Computed values

formula  symmetry  case  functional  result
BaFeOsO6  P312  -  DFT-HSE06  largest unsigned sphere-projected magnetic moment among iron sites 4.00 μ_B; largest unsigned sphere-projected magnetic moment among osmium sites 0.43 μ_B
VPt2Ag  P4/mmm  -  DFT-r2SCAN  interband part of Im ε(ω) at a photon energy of 0.5 eV 85; interband part of Im ε(ω) at a photon energy of 0.75 eV 57; interband part of Im ε(ω) at a photon energy of 1 eV 42; interband part of Im ε(ω) at a photon energy of 1.25 eV 37; interband part of Im ε(ω) at a photon energy of 1.5 eV 30; interband part of Im ε(ω) at a photon energy of 2 eV 30
Br$_8$Ge$_2$PuRb  P$\bar{1}$  -  r2SCAN+rVV10  magnetic moment at the Pu site 4.80 μ_B
F$_6$GeSr  P4$_2$/m  -  DFT-r2SCAN  average volume per atom 13.4 A^3/atom
In$_2$Ir$_3$Nb  P4/mmm  -  DFT-r2SCAN  absorption cross section per particle volume (C$_{abs}$/V) for a small sphere immersed in water, 400 to 700 nm 15 μm²/μm³; absorption cross section per particle volume (C$_{abs}$/V) for a small sphere immersed in water, 700 to 1350 nm 5.2 μm²/μm³
KBS4O12Cl4  Cc  -  r2SCAN + spin-orbit coupling  VB spin splitting 2 meV; magnitude of the conduction-band spin splitting 0.00 meV
La2Co2Ge2C  C2/m  -  DFT-r2SCAN  mean Bader atomic volume of lanthanum 21.7 Å^3; mean Bader atomic volume of cobalt 13.9 Å^3; mean Bader atomic volume of germanium 22.4 Å^3; mean Bader atomic volume of carbon 13.1 Å^3
Al$_3$Cu$_8$GaNb$_4$  I4/mmm  -  BEEF-vdW  formation energy per atom -0.08 eV/atom
double perovskite NiO$_6$RuY$_2$  -  at 300 K  r2SCAN+U  lattice thermal conductivity κ$_L$ in the a direction 5.9 W/(m K); lattice thermal conductivity along the b axis 7.0 W/(m K); lattice part of the thermal conductivity along c 6.3 W/(m K)
FeGa$_2$NiPt$_4$  P4/mmm  -  r2SCAN + spin-orbit coupling  magnetocrystalline anisotropy constant 6.65 MJ/m³; magnetocrystalline energy 2.3 meV per magnetic atom; magnetocrystalline anisotropy field μ₀H_A 60 T; magnetic hardness parameter √(K/(μ₀M_s²)) 10.43; theoretical (BH)_max 15 kJ/m³; magnetic polarization J (spin only) 0.28 T
BiLaPd$_6$  P4/mmm  neutral palladium vacancy defect (next to 4 La and 8 Pd), 32-atom cell  DFT-r2SCAN  DOS within ~0.4 eV of E$_F$ 0.378 states/eV per atom
CaRh$_6$Si$_4$  P$\bar{6}$m2  -  DFT-r2SCAN  modulus of elasticity in shear 93.2 GPa; modulus of elasticity in tension 243 GPa; Poisson's ratio 0.30; volumetric mass density 8.08 g/cc; bulk modulus (K) 206 GPa; universal elastic anisotropy (A$_U$) 0.18